## ZnSnSbP (Cc)
an optimally tuned hybrid (PBE-based) results
tuned percentage of short-range HF exchange: 24.9 %
second central moment of the Wannier function used in the tuning procedure: 4.12 Å²

## triclinic Bi4Ta2O11 (#2)
an optimally tuned hybrid (PBE-based) results
tuned percentage of short-range HF exchange: 21.7 %
second central moment of the Wannier function used in the tuning procedure: 1.19 Å²

## triclinic Hf2ON2 (#1)
an optimally tuned hybrid (PBE-based) results
tuned percentage of short-range HF exchange: 18.0 %
second central moment of the Wannier function used in the tuning procedure: 1.83 Å²

## monoclinic Ga8O5(BO4)(BO3)3 (#8)
an optimally tuned hybrid (PBE-based) results
tuned percentage of short-range HF exchange: 33.6 %
second central moment of the Wannier function used in the tuning procedure: 0.89 Å²